Computed values

formula  symmetry  functional  Pd–P nearest-neighbor distance [Å]  Mg–Pd nearest-neighbor distance [Å]
Pd6MgP  No. 148  r2SCAN  2.24  2.83